Simulation summary

DFT-r2SCAN gives Rh6VO4(PO4)5 [Amm2] a Fröhlich αh of 1.14 and a large-polaron binding energy Ep (holes) of 111.7 meV.

DFT-PBEsol predicts that Zn2Cd4Te5Se [Cm, #8] has a heat of formation of -0.4 eV atom⁻¹.

AM05 gives PtZn3 [I4/mmm, #139] (remark: doubtful: it includes the strain energy of another functional's geometry) a heat of formation of -0.4 eV atom⁻¹.

r2SCAN+rVV10 with HSE06 band edges gives hexagonal Ti(0001) deposited on hexagonal Li3N(10-10) (remark: this method failed a lab check: a barrier's change between two metals on one substrate) an electron injection barrier of 0.0637 eV and a hole injection barrier of 1.94 eV.

DFT (LDA) gives Zn4AsPN6 [Cm, #8] ((010)-plane biaxial strain: +1%) a computed Eg (direct) of 2.391 eV.

DFT-r2SCAN predicts that ScTi2Ni2 [P4/mbm, #127] has an unscreened plasma energy of the conduction electrons of 2.44 eV, a lowest plasmon frequency of 14.69 eV, a plasmonic quality factor −ε1/ε2 at 633 nm of 0.02, a solar-weighted absorptance of an optically thick sample of 41 %, a visible light transmittance of a 10 nm film of 25 % and a hyperbolic spectral bandwidth Δ(ħω) of 0.00 eV.

DFT-r2SCAN gives Nb5Mn4Ru [P4/mmm, #123] a lattice constant a of 3.070 Å and a cell length c of 15.41 Å.

SevenNet-l3i5 (machine-learned potential) gives Ta3Ge2Si4 [C222, #21] a shear modulus (VRH average) of 79.14 GPa, a Young's modulus (Voigt–Reuss–Hill average) of 203.5 GPa, a νH of 0.286, a longitudinal wave velocity of the polycrystalline aggregate of 5.237 km s⁻¹, a transverse elastic wave velocity in the polycrystal of 2.868 km s⁻¹ and a Debye temperature from elastic constants of 383.1 K.

DFT-r2SCAN predicts that SrMg2Pd2Sn2 [R-3m] has a Sn-site Vzz of -4.87 ×10²¹ V/m² and a η of the EFG at Sn of 0.00.

DFT-r2SCAN gives potassium aurate [Pmmm, #47] (evaluated at temperature T = 300 K) a frequency below which phonons contribute 50% of κL of 96 cm-1 and a frequency below which phonons contribute 90% of κL of 241 cm-1.

DFT-r2SCAN gives CaIr4Zn8 [I4/mmm, #139] an unscreened plasma energy of the conduction electrons of 5.78 eV, a minimum unscreened plasma energy over polarizations of 4.69 eV, a lowest plasmon frequency of 14.05 eV, a plasmonic quality factor −ε1/ε2 at 633 nm of 0.51, a solar-weighted absorptance of an optically thick sample of 38 % and a visible light transmittance of a 10 nm film of 48 %.

DFT-PBEsol gives NaCl-type calcium selenide a computed band gap of 1.9 eV. When it is measured, the band gap is 3.85 eV (NaCl type, single crystal, 2 K, indirect, X conduction band to Γ valence band).